Calculated properties

Ta2Ni5 in Ibam by r2SCAN meta-GGA => volume 12.4 Å³/atom
AuRu2Pa in No. 123 by r2SCAN meta-GGA => Im ε_inter at ħω = 3 eV 23, Im ε_inter at ħω = 5 eV 16
Nd2LaNa3Te6 in No. 12 by r2SCAN+rVV10 (remark: 4f levels left out) => calculated direct gap Eg^dir 1.95 eV, calculated fundamental gap including spin–orbit effects 1.25 eV, calculated lowest direct bandgap including spin-orbit interaction 1.83 eV
Pt2Pd in No. 12 by DFT (PBEsol) => density of electronic states g(E) within roughly 0.2 eV on either side of the Fermi level 1.784 states/eV per atom
PdZrSb in No. 62 by the Boltzmann equation for a metal (on r2SCAN's electron-phonon coupling, with PBEsol's spin-orbit correction) => r2SCAN electron mean free path at 300 K, including any spin-orbit correction 3.5 nm, resistivity due to phonon scattering at 300 K, calculated with the r2SCAN functional and any correction for spin-orbit interaction 85.50 μΩ-cm, r2SCAN resistivity of a square wire of width 8 nm at 300 K, including any spin-orbit correction 83.9 μΩ-cm, Drude scattering time τ at 300 K 9.6 fs, maximum-to-minimum directional resistivity ratio from r2SCAN with any spin-orbit coupling correction 2.05, ρph(300 K) along the best-conducting direction (r2SCAN, SOC-corrected where applicable) 63.51 μΩ-cm
ZnBa5 in No. 12 by r2SCAN meta-GGA => C46 -2.0 GPa
Ga3Ni2Y2 in No. 12 by r2SCAN meta-GGA (remark: metallic, and in good metals electrons carry most of the heat) => B/G 2.22, longitudinal sound velocity vL 4.87 km/s, shear sound velocity 2.58 km/s, mean acoustic wave velocity 2.89 km/s, Debye characteristic temperature 331 K, minimum lattice thermal conductivity κ_min 0.83 W/(m·K)
Si(001)–Ag interface by r2SCAN with HSE06 band edges => electron injection barrier 0.666 eV, hole injection barrier 0.453 eV [measured: Ag on Si: Schottky barrier for electrons 0.66 eV ((100) face, n-type), Schottky barrier for holes 0.54 eV (300 K, typical value, clean interface, zero field)]
EuSrBr2F2 in No. 99 by r2SCAN+rVV10 => Eu quadrupolar coupling constant CQ (absolute value) 109 MHz, highest pure quadrupole resonance frequency of europium 32.6 MHz, Vzz at the F nucleus 0.49 ×10²¹ V/m², ηQ(F) 0.19
PrBi in P4/mmm by r2SCAN+rVV10 => average net Bader charge per Pr atom 1.22 e, average net Bader charge per Bi atom -1.22 e
Ge5Si11 in P1, Si vacancy, site 1a at 1.0 0.5 0.5, in the growth that favours it most by r2SCAN with HSE06 band edges (remark: further charges may be stable) => defect formation enthalpy with the Fermi energy at midgap 3.13 eV
SrNiIrP2 in I-4m2 by r2SCAN meta-GGA => unscreened intraband plasma energy 4.51 eV, minimum unscreened plasma energy over polarizations 3.48 eV, position of the lowest plasmon resonance 16.57 eV, plasmonic quality factor −ε1/ε2 at 633 nm 0.40, solar absorptivity of the opaque material 46 %, visible light transmittance of a 10 nm film 52 %
Ru5ZrSc2Si2 in No. 127 by r2SCAN meta-GGA => dNN(Ru–Si) 2.34 angstrom, dNN(Zr–Ru) 2.72 angstrom, dNN(Sc–Si) 2.79 angstrom
Na2HfO6H6 in No. 148 by r2SCAN+rVV10 => DOS effective mass md* of the conduction band 0.49 m_e, effective conduction band density of states (300 K) 8.5e+18 per cm³, E_CB2 − E_CB1 1.05 eV, valence-band hole effective mass 9.4 m_e, hole DOS mass mdh 23 m_e, 300 K effective density of valence-band states NV 2.8e+21 per cm³
V4Ir5Zn in P4/mmm by r2SCAN meta-GGA => absolute local spin moment on V including SOC 0.72 μ_B
Rh3NiSr2Sb4 in No. 115 by r2SCAN meta-GGA => per-atom electron population of the occupied Ni(3d) states 9.0, occupied Ni 3d band centre relative to EF -1.61 eV, per-atom electron population of the occupied Rh(4d) states 8.6, occupied Rh 4d band centre relative to EF -2.53 eV, per-atom electron population of the occupied Sb(5s) states 1.6, occupied Sb 5s band centre relative to EF -10.04 eV
InNiPt2 in No. 123 by r2SCAN meta-GGA => magnetization M 0.20 μB per atom
Ir9Rh2Fe in No. 123 by r2SCAN meta-GGA => G 200 GPa, Young's modulus 500 GPa, ν 0.25, density 19.7 g/cc, bulk modulus 337 GPa, universal anisotropy 0.28
Y2Mn2Ni15 in R-3m by r2SCAN meta-GGA => density of states at the Fermi energy 0.83 per eV per atom
IrNi2La6 in No. 14 by r2SCAN meta-GGA => worst-axis ρ0λ 39.3 ×10⁻¹⁶ Ω m²
Ga3In2NiY3 in No. 189 by r2SCAN meta-GGA => C11 109 GPa, C12 58.6 GPa, C13 50.8 GPa, C33 136 GPa, C44 72.4 GPa
Ca2PaIr2 in C2/c by r2SCAN meta-GGA => absorption cross section per unit volume of a small sphere in water from 400 to 700 nm 13 μm²/μm³, absorption cross section per unit volume of a small sphere in water from 700 to 1350 nm 5.1 μm²/μm³
Sc3Y in No. 63, start: r²SCAN by G0W0 from r2SCAN => G0W0 electron lifetime at 2 eV 3.0 fs, G₀W₀ IMFP for 2 eV electrons 0.4 nm, hot-hole lifetime at 2 eV (G0W0) 1.3 fs, hole λ_inel (2 eV, G₀W₀) 0.7 nm, G₀W₀ IMFP for 5 eV electrons 0.2 nm
Mg5Pt6Au in Immm by r2SCAN meta-GGA => absorption cross section per unit volume of a small sphere in water from 400 to 700 nm 20 μm²/μm³, absorption cross section per unit volume of a small sphere in water from 700 to 1350 nm 5.6 μm²/μm³
GaZnAgF6 in No. 163 by r2SCAN with spin–orbit coupling => spin-orbit-induced spin splitting in the valence band 0.00 meV, valence-band spin-splitting strength αv 0.00 eV Å, SOC-induced conduction-band spin splitting 0.00 meV, CB spin-splitting coefficient α 0.00 eV Å
potassium sodium hexafluorosilicate in No. 62 by r2SCAN+rVV10 => density 2.90 g/cc, formation energy with respect to competing phases 8 meV per atom, E_coh 4.77 eV per atom
SnBaS3 in No. 62, (011) surface plane, S termination above Sn by r2SCAN+rVV10 => outward relaxation of surface S atoms relative to the slab center 0.31 angstrom
Nb3MoRu2 in P4/mmm, +1.5% uniaxial strain along [001] by DFT-LDA => calculated bandgap energy 0.00 eV
GaSr2SbSe5 in No. 36 by r2SCAN+rVV10 => conduction-band effective mass along a 0.14 m_e, me* along c 0.32 m_e, electron effective mass along b 0.57 m_e
RhZnSn in P4/nmm by r2SCAN meta-GGA => Rh 4d projected DOS at the Fermi level (states/eV per Rh atom) 0.45, Zn 3d projected DOS at the Fermi level (states/eV per Zn atom) 0.009, Sn 5s projected DOS at the Fermi level (states/eV per Sn atom) 0.094, Sn 5p projected DOS at the Fermi level (states/eV per Sn atom) 0.33
Ir7Fe in No. 225, under 10 GPa pressure by HSE06 hybrid DFT (remark: not the ground state) => lowest zone-centre optic mode frequency (negative when imaginary) 104.9 1/cm
SnAu2Ag3 in No. 70 by r2SCAN meta-GGA => absorptive part ε2 of the interband dielectric function averaged from 800 to 2500 nm 47